HSE06 predicts that Ti3Ir2NiAl3 (space group P-62m) has a unit-cell volume of 131.3 Å³ and a number of formula units Z of 1. r²SCAN predicts that SrCuBiS3 (space group Cmcm) has a unit-cell volume (Z = 4) of 545.1 Å³. PET-OMat-S (machine-learned potential) predicts that FeCoPdNi (space group Pmmm) has a unit-cell volume of 49.20 Å³ and a number of formula units Z of 1. PBE+U predicts that Na3Fe2O4 (space group Cmcm) has a unit-cell volume of 519.8 Å³ and a number of formula units Z of 4. PBE+U predicts that Ag2H2OS (space group Pm) (remark: doubtful: it relaxed to a cell whose proportions differ from the given one's by over 8%) has a unit-cell volume (6 atoms) of 92.48 Å³. PBE predicts that Fe2Mo3O8 (space group P63mc) has a unit-cell volume of 291.5 Å³ and a number of atoms in the cell of 26. r²SCAN predicts that B27 YCu has a unit-cell volume (8 atoms) of 172.0 Å³. LDA predicts that Al2C (space group P-3m1) has a unit-cell volume (Z = 1) of 36.03 Å³. HSE06 predicts that Ba3SeO6 (space group R-3) has a unit-cell volume (hexagonal axes, Z = 3) of 471.0 Å³ and a volume per atom of 15.70 Å³. PBE+U predicts that BaBiNiO4 (space group Pnma) has a unit-cell volume (Z = 4) of 487.8 Å³. r²SCAN predicts that Li13Zn11N12 (space group P3m1) has a unit-cell volume (36 atoms) of 342.4 Å³ and a volume per atom of 9.510 Å³. r²SCAN+D3(BJ)-ATM predicts that CsLiZnF6 (space group P312) has a unit-cell volume (9 atoms) of 146.1 Å³. HSE06 predicts that Mg2Cd4TeSSe4 (space group C2/m) has a unit-cell volume of 543.1 Å³, a number of formula units Z of 2 and a volume per atom of 22.63 Å³. r²SCAN gives mückeite (BiCuNiS3) a unit-cell volume of 458.4 Å³ and a number of formula units Z of 4. HSE06 gives Th2AsON (space group P3m1) a unit-cell volume (Z = 1) of 98.60 Å³ and a volume per atom of 19.72 Å³. r²SCAN gives Ca2SnSe4 (space group Pbam) a unit-cell volume of 367.8 Å³ and a number of atoms in the cell of 14. r²SCAN+rVV10 predicts that Er5CuS4 (space group I4/m) has a unit-cell volume (20 atoms) of 407.0 Å³. PW91 gives zinc-blende SnGe a unit-cell volume (8 atoms) of 241.2 Å³. r²SCAN+rVV10 predicts that CsAlGe3O8 (space group P-1) has a unit-cell volume (52 atoms) of 669.8 Å³. r²SCAN predicts that CaLa2Ni4Ga2 (space group C2/m) has a unit-cell volume of 346.7 Å³ and a number of formula units Z of 2. r²SCAN predicts that HfTi2Nb2N5 (space group R3m) has a unit-cell volume (hexagonal axes, Z = 3) of 312.8 Å³. rev-vdW-DF2 predicts that hydroxyl topaz (Al2SiO4(OH)2) (space group Pnma) has a unit-cell volume of 362.1 Å³ and a number of formula units Z of 4. r²SCAN predicts that V2MnB2 (space group P4/mbm) has a unit-cell volume (Z = 2) of 92.20 Å³. PBE gives BiSeCl (space group Pnma) a unit-cell volume (Z = 4) of 384.2 Å³. r²SCAN+rVV10 predicts that Cs5BrF4 (space group C2/m) has a unit-cell volume (Z = 2) of 601.4 Å³. r²SCAN predicts that InAlO (space group Pm) has a unit-cell volume (72 atoms) of 1179 Å³. AM05 gives Tl2YBiS4 (space group P2/m) a unit-cell volume of 211.1 Å³ and a number of atoms in the cell of 8. LDA gives CaCo2BP (space group I4mm) a unit-cell volume of 125.0 Å³, a number of atoms in the cell of 10 and a volume per atom of 12.50 Å³. PBEsol gives InAlAsP (space group Pmm2) a unit-cell volume of 96.10 Å³ and a number of atoms in the cell of 4. r²SCAN gives SrPdMnSiGe (space group C2) a unit-cell volume (Z = 2) of 192.8 Å³. WC predicts that Al2Te3 (space group I4_1md) has a unit-cell volume (Z = 4) of 702.0 Å³ and a volume per atom of 35.10 Å³. PET-MAD-S 1.6 (machine-learned potential) predicts that Al5AsSb4 (space group R3m) has a unit-cell volume (hexagonal axes) of 845.8 Å³ and a number of formula units Z of 3.